First-principles data

Within r²SCAN, ordered Na₀.₅Li₁.₅Ge (space group #62) is found to have a ΔE_hull of 0.0 meV atom⁻¹, an atomization energy per atom of 2.61 eV atom⁻¹, a DOS at the Fermi level of 0.17 per eV per atom, a band value of the electronic specific heat coefficient of 1.17 mJ/(mol K²) and a mass density of 2.89 g cm⁻³.
Within r²SCAN, Sc₅TiAg₄ (space group #123) is found to have a ΔE_hull of 32 meV atom⁻¹, an atomization energy per atom of 3.82 eV atom⁻¹, a DOS at the Fermi level of 0.73 per eV per atom, a band value of the electronic specific heat coefficient of 17.2 mJ/(mol K²) and a mass density of 5.79 g cm⁻³.
Within r²SCAN, Mn2TiSn (space group P4/mmm) is found to have a ΔE_hull of 37 meV atom⁻¹, an atomization energy per atom of 3.79 eV atom⁻¹, a DOS at the Fermi level of 0.66 per eV per atom, a band value of the electronic specific heat coefficient of 6.24 mJ/(mol K²), a mass density of 6.93 g cm⁻³ and a formation energy with SOC of -0.190 eV atom⁻¹.
Within r²SCAN, ScRhIn (space group #62) is found to have a ΔE_hull of 71 meV atom⁻¹, an atomization energy per atom of 4.71 eV atom⁻¹, a DOS at the Fermi level of 0.37 per eV per atom, a band value of the electronic specific heat coefficient of 2.64 mJ/(mol K²) and a mass density of 7.59 g cm⁻³.
Within r²SCAN, La₃Ni₇B₂ (space group #166) is found to have a ΔE_hull of 43 meV atom⁻¹, an atomization energy per atom of 5.09 eV atom⁻¹, a DOS at the Fermi level of 0.69 per eV per atom, a band value of the electronic specific heat coefficient of 19.4 mJ/(mol K²) and a mass density of 8.31 g cm⁻³.
Within r²SCAN, Y₂Ni₄CuGa₃ (space group #115) is found to have a ΔE_hull of 43 meV atom⁻¹, an atomization energy per atom of 4.43 eV atom⁻¹, a DOS at the Fermi level of 0.59 per eV per atom, a band value of the electronic specific heat coefficient of 13.8 mJ/(mol K²) and a mass density of 7.27 g cm⁻³.
Mg5Pd3Zn (space group P63/mcm) was studied in r²SCAN, where its ΔE_hull equals 76 meV atom⁻¹, its atomization energy per atom equals 2.95 eV atom⁻¹, its DOS at the Fermi level equals 0.38 per eV per atom, its band value of the electronic specific heat coefficient equals 8.01 mJ/(mol K²) and its mass density equals 5.56 g cm⁻³.
Sc₂Mn₃Rh (space group #194) was studied in r²SCAN, where its ΔE_hull equals 45 meV atom⁻¹, its atomization energy per atom equals 4.25 eV atom⁻¹, its DOS at the Fermi level equals 0.74 per eV per atom, its band value of the electronic specific heat coefficient equals 10.50 mJ/(mol K²) and its mass density equals 5.99 g cm⁻³.
Within r²SCAN, CuCo₄S₈ (space group #216) is found to have a ΔE_hull of 64 meV atom⁻¹, an atomization energy per atom of 4.00 eV atom⁻¹, a DOS at the Fermi level of 0.66 per eV per atom, a band value of the electronic specific heat coefficient of 20.3 mJ/(mol K²) and a mass density of 4.49 g cm⁻³.
Within r²SCAN, Ag₃Zn₂ (space group #15) is found to have a ΔE_hull of 17 meV atom⁻¹, an atomization energy per atom of 2.34 eV atom⁻¹, a DOS at the Fermi level of 0.26 per eV per atom, a band value of the electronic specific heat coefficient of 3.05 mJ/(mol K²) and a mass density of 9.48 g cm⁻³.
Within r2SCAN+rVV10, HgTaSe₂ (space group #187) is found to have a ΔE_hull of 57 meV atom⁻¹, an atomization energy per atom of 4.27 eV atom⁻¹, a DOS at the Fermi level of 0.52 per eV per atom, a band value of the electronic specific heat coefficient of 4.88 mJ/(mol K²), a mass density of 8.88 g cm⁻³ and a formation energy with SOC of -0.631 eV atom⁻¹.
Within r²SCAN, Ba2IrAuGe (space group P4/nmm) is found to have a ΔE_hull of 64 meV atom⁻¹, an atomization energy per atom of 4.36 eV atom⁻¹, a DOS at the Fermi level of 0.66 per eV per atom, a band value of the electronic specific heat coefficient of 7.75 mJ/(mol K²), a mass density of 7.86 g cm⁻³ and a formation energy with SOC of -0.642 eV atom⁻¹.
Within r²SCAN, PrPdSn (space group #62) (remark: 4f levels left out) is found to have a ΔE_hull of 0.0 meV atom⁻¹, a DOS at the Fermi level of 0.65 per eV per atom, a band value of the electronic specific heat coefficient of 4.59 mJ/(mol K²), a mass density of 8.48 g cm⁻³ and a formation energy with SOC of -0.950 eV atom⁻¹.
La₂Ni₉In (space group #65) was studied in r²SCAN, where its ΔE_hull equals 26 meV atom⁻¹, its atomization energy per atom equals 4.59 eV atom⁻¹, its DOS at the Fermi level equals 0.73 per eV per atom, its band value of the electronic specific heat coefficient equals 20.8 mJ/(mol K²) and its mass density equals 8.55 g cm⁻³.
CaSc5Zn6 (space group Immm) was studied in r²SCAN, where its ΔE_hull equals 25 meV atom⁻¹, its atomization energy per atom equals 2.94 eV atom⁻¹, its DOS at the Fermi level equals 0.63 per eV per atom, its band value of the electronic specific heat coefficient equals 17.9 mJ/(mol K²) and its mass density equals 4.73 g cm⁻³.
Ba4AuN (space group Cmcm) was studied in r²SCAN, where its ΔE_hull equals 29 meV atom⁻¹, its atomization energy per atom equals 3.27 eV atom⁻¹, its DOS at the Fermi level equals 0.58 per eV per atom, its band value of the electronic specific heat coefficient equals 8.22 mJ/(mol K²), its mass density equals 5.00 g cm⁻³ and its formation energy with SOC equals -0.542 eV atom⁻¹.